Simulation summary

Within r2SCAN, ytterbium magnesium germanide (YbMgGe) (Pnma, No. 62) is found to have a density of electronic states at εF of 0.69 per eV per atom. Within r2SCAN+rVV10, At2Mg (I-42d, No. 122) is found to have an effective mass of electrons of 0.25 m_e. KNa5Te3 (Cmcm) was studied in r2SCAN+rVV10, where its formation energy relative to the convex hull equals 48 meV per atom, its cohesive energy Ec equals 2.66 eV atom⁻¹, its crystallographic density Dx equals 3.04 g/cm3 and its formation energy E_f calculated with spin–orbit coupling (SOC) equals -1.084 eV atom⁻¹. Within r2SCAN, NaAlAg2Cl6 (R3) (at 6 GPa) (remark: doubtful) is found to have a calculated minimum vertical band gap of 3.990 eV. barium zinc tin silicide (Ba2Zn4SnSi3) (P4mm, No. 99) was studied in r2SCAN, where its mean ε2 over 800–2500 nm (interband only, no Drude term) equals 16. Within r2SCAN+U+rVV10, CsTi(C2O4)2·5H2O (P2_1/m, No. 11) is found to have a site-resolved magnetic moment (Ti) of 0.72 μB. Hf3O3N2 (Cmcm) was studied in HSE06, where its volume per atom equals 14.0 Å^3/atom. The (100) surface of O8SeTe3 (P-1, No. 2) (terminated by O over O, a half-occupied layer of Te and SeO) was studied in r2SCAN+rVV10, where its surface formation energy equals 0.56 J/m2. Within r2SCAN, Ca6Cl3NP2 (C2/m, No. 12) is found to have an effective mass of electrons of 0.61 m_e. Rh2PtAl (Cmmm) was studied in r2SCAN, where its reflectivity for light of wavelength 450 nm equals 58 %, its reflectivity for light of wavelength 550 nm equals 66 %, its reflectivity for light of wavelength 633 nm equals 69 % and its reflectivity for light of wavelength 650 nm equals 70 %. Zr2NbAu (P4/mmm) was studied in LDA (remark: doubtful: it includes the strain energy of another functional's geometry), where its formation energy from the elements equals -0.30 eV atom⁻¹. Within MACE-MPA-0+D3(BJ) (machine-learned potential), antimony monohydride (Aem2, No. 39) is found to have a volume per atom of 20.4 Å^3/atom. Within HSE06 with spin–orbit coupling, electrons in Cd2ZnS3 (Imm2) is found to have a Seebeck coefficient (1e+18 cm⁻³ doping, 300 K) of -276 μV K⁻¹, a Seebeck coefficient (1e+19 cm⁻³ doping, 300 K) of -108 μV K⁻¹ and a Seebeck coefficient (1e+20 cm⁻³ doping, 300 K) of -28 μV K⁻¹. Within r2SCAN+U+rVV10, manganese vanadium chloride (Mn2VCl6) (C2/m, No. 12) is found to have an effective electron mass in the b direction of 0.77 m_e. copper platinum tungsten oxide (CuPtWO6) (Pc, No. 7) was studied in r2SCAN, where its constant-volume specific heat (Cv, 298 K) equals 0.309 J g⁻¹ K⁻¹. CaCoO5Te (C2/c, No. 15) was studied in r2SCAN+U, where its absolute value of the spin moment μS at the Co site (SOC included) equals 2.47 μB. plutonium technetium boride (PuTcB2) (Pnma, No. 62) was studied in r2SCAN, where its density of states at the Fermi level with spin-orbit coupling equals 0.43 per eV per atom. LiScSb4O8 (P-4b2) was studied in r2SCAN+rVV10, where its net spin moment equals 0.00 μB per atom. Within HISS, CuGa3As2Te2 (P-4m2) (+1% biaxial strain in the (110) plane) is found to have a calculated band gap of 1.22 eV. Within r2SCAN, intermetallic Ta3Ru5 (Pbam, No. 55) is found to have a net spin moment of 0.00 μB per atom. Within HSE06 with spin–orbit coupling, conduction electrons in BYNO (Fm-3m, No. 225) is found to have a Seebeck coefficient (1e+18 cm⁻³ doping, 300 K) of -656 μV K⁻¹, a Seebeck coefficient (1e+19 cm⁻³ doping, 300 K) of -458 μV K⁻¹, a Seebeck coefficient (1e+20 cm⁻³ doping, 300 K) of -265 μV K⁻¹ and a Seebeck coefficient (1e+21 cm⁻³ doping, 300 K) of -89 μV K⁻¹. The (10-11) surface of C2SZr3 (P6_3/mmc, No. 194) (terminated by S (out of CS) over Zr (out of 3 Zr), Zr, C (out of CS), Zr, C, CS and 3 Zr) was studied in r2SCAN, where its work function φ equals 3.48 eV. K3MnCl7 (P4/mbm) was studied in r2SCAN+U+rVV10, where its mean Bader basin volume V_Bader of K equals 22.1 Å^3, its mean Bader basin volume V_Bader of Mn equals 8.2 Å^3 and its mean Bader basin volume V_Bader of Cl equals 31.0 Å^3. Within optB88-vdW, zirconium niobium vanadium nitride (ZrNb2VN4) (P2/m, No. 10) (ferromagnetic) is found to have a net spin moment of 0.15 μB per atom.